DFT results

Formula, Space group, Theory, Result
BaPt3P3, Pm-3n, r2SCAN meta-GGA, barium electric field gradient (Vzz) 0.00 ×10²¹ V/m²; phosphorus electric field gradient (Vzz) 1.54 ×10²¹ V/m²; asymmetry parameter η of the P EFG tensor 0.00
AgIn6Ga3, P21/c, r2SCAN meta-GGA, silver electric field gradient (Vzz) 2.53 ×10²¹ V/m²; asymmetry parameter η of the Ag EFG tensor 0.11
C₈H₁₇NSSi, #2, r²SCAN+rVV10, sulfur electric field gradient (Vzz) -19.0 ×10²¹ V/m²; asymmetry parameter η of the S EFG tensor 0.92; size of the S NMR quadrupolar coupling CQ 31.9 MHz; frequency of the uppermost S NQR line 18.1 MHz
Ba(H₂PO₄)₂, #56, r2SCAN meta-GGA, barium electric field gradient (Vzz) 12.7 ×10²¹ V/m²; asymmetry parameter η of the Ba EFG tensor 0.16; size of the Ba NMR quadrupolar coupling CQ 72.4 MHz; frequency of the uppermost Ba NQR line 36.3 MHz; phosphorus electric field gradient (Vzz) -4.61 ×10²¹ V/m²; asymmetry parameter η of the P EFG tensor 0.75